With DFT-r2SCAN, we obtain for Pt6In2N (Fm-3m) a mass per unit volume of 16.71 g cm⁻³, a mean nearest-neighbor separation of 2.288 Å, a lattice constant a of 8.253 Å and a mean distance between the Pt site and its first-shell neighbors of 2.107 Å.
Calculations on a-Al–Zr–K–B–O (20.2 at.% Al, 8.2 at.% Zr, 7 at.% K, 5.8 at.% B and 58.8 at.% O) with r²SCAN+rVV10 (remark: a learned potential made the glass) yield a mass density ρ_m of 3.167 g cm⁻³, a modulus of elasticity in tension of 79.585 GPa, an average number of nearest neighbors per cation of 5.053, a mean bond length of 2.128 Å and a formation energy per atom of -3.098 eV/atom.
Calculations on Co2Si3 (P-3m1) with DFT-r2SCAN yield a mass per unit volume of 5.81 g cm⁻³, a ΔE vs. competing phases of 60 meV atom⁻¹, a cohesion energy of 5.06 eV/atom and a Fermi-level density of states of 0.32 per eV per atom.
Calculations on MgSnAs8 (C2221) with r²SCAN+rVV10 yield a mass per unit volume of 5.20 g cm⁻³, a ΔE vs. competing phases of 61 meV atom⁻¹, a cohesion energy of 3.09 eV/atom and a Fermi-level density of states of 0.00 per eV per atom.
Calculations on a-Si–Al–B–O–N (30.4 at.% Si, 6.5 at.% Al, 3.6 at.% B, 26.8 at.% O and 32.7 at.% N) with r²SCAN+rVV10 (remark: a learned potential made the glass) yield a mass density ρ_m of 2.732 g cm⁻³, a modulus of elasticity in tension of 162.211 GPa, an average number of nearest neighbors per cation of 3.947, a mean bond length of 1.707 Å and a formation energy per atom of -1.827 eV/atom.
With DFT-r2SCAN, we obtain for Sn (Pm-3m) (no spin) a mass per unit volume of 6.91 g cm⁻³, a cohesion energy of 3.12 eV/atom and a Fermi-level density of states of 0.545 per eV per atom. Measurements on Sn (I41/amd) find a cohesive energy of 3.12 eV per atom (sublimation energy). Measurements on Sn (white (β), I41/amd) find a density of 7.28 g/cm³ (298 K).
Calculations on FePd4Co2Pt2 (C2/m) with DFT-PBEsol yield a mass per unit volume of 13.41 g cm⁻³, a mean nearest-neighbor separation of 2.604 Å, a lattice constant a of 8.453 Å, a cell parameter along the b axis of 3.811 Å, a lattice parameter c of 8.002 Å and a ∠(a, c) of the conventional cell of 108.1 degrees.
Calculations on a-GeSbTeSe (atomic ratio Ge:Sb:Te:Se = 42:7:30:21) with r²SCAN+rVV10 (remark: a learned potential made the glass) yield a mass density ρ_m of 5.341 g cm⁻³, a modulus of elasticity in tension of 28.609 GPa, a mean coordination of 2.923, a mean bond length of 2.651 Å and a formation energy per atom of -0.017 eV/atom.